Computed values

Calculations on Cr1 Fe1 Nb2 (space group #123) with r2SCAN yield a Re εr at 633 nm wavelength of 4.7 and an imaginary part of the relative permittivity at 633 nm of 30.
Calculations on Hf1 Pd2 Rh1 (space group #123) with r2SCAN yield a Re εr at 633 nm wavelength of 22 and an imaginary part of the relative permittivity at 633 nm of 20.
With r2SCAN, we obtain for Fe1 Ru4 Ti3 (space group #123) a Re εr at 633 nm wavelength of 19 and an imaginary part of the relative permittivity at 633 nm of 38.
With r2SCAN, we obtain for Au5 Ge1 Mg2 (space group #65) a Re εr at 633 nm wavelength of -21 and an imaginary part of the relative permittivity at 633 nm of 16.
With r2SCAN, we obtain for Co5 Th1 (space group #191) a Re εr at 633 nm wavelength of -3.4 and an imaginary part of the relative permittivity at 633 nm of 30.
With r2SCAN, we obtain for As2 Ba1 Rh4 (space group #136) a Re εr at 633 nm wavelength of -6.9 and an imaginary part of the relative permittivity at 633 nm of 24.
With r2SCAN, we obtain for Al4 Ge2 Ni1 Y2 (space group #139) a Re εr at 633 nm wavelength of 5.2 and an imaginary part of the relative permittivity at 633 nm of 18.
Calculations on S1 Se2 Sn3 (space group #71) with r2SCAN+rVV10 yield a Re εr at 633 nm wavelength of 17 and an imaginary part of the relative permittivity at 633 nm of 37.
Calculations on Bi1 Ni2 Sn1 (space group #59) with r2SCAN yield a Re εr at 633 nm wavelength of -5.7 and an imaginary part of the relative permittivity at 633 nm of 16.
With r2SCAN, we obtain for La6 Ni6 P17 (space group #217) a Re εr at 633 nm wavelength of 19 and an imaginary part of the relative permittivity at 633 nm of 14.
Calculations on Ge6 Ta1 Ti2 (space group #21) with r2SCAN yield a Re εr at 633 nm wavelength of 9.1 and an imaginary part of the relative permittivity at 633 nm of 28.
With r2SCAN, we obtain for As4 P1 S3 Y8 (space group #166) a Re εr at 633 nm wavelength of 5.9 and an imaginary part of the relative permittivity at 633 nm of 2.9.
With r2SCAN, we obtain for B1 La1 Ni3 Pd1 (space group #191) a Re εr at 633 nm wavelength of 5.3 and an imaginary part of the relative permittivity at 633 nm of 23.
Calculations on Ga1 La1 Mg1 Pd2 (space group #119) with r2SCAN yield a Re εr at 633 nm wavelength of -8.5 and an imaginary part of the relative permittivity at 633 nm of 11.
With r2SCAN, we obtain for Al2 Hf1 Ni4 Zr1 (space group #187) a Re εr at 633 nm wavelength of 5.6 and an imaginary part of the relative permittivity at 633 nm of 13.
With r2SCAN, we obtain for Ta3Mo2Rh (space group Cmmm) a Re εr at 633 nm wavelength of 1.7 and an imaginary part of the relative permittivity at 633 nm of 39.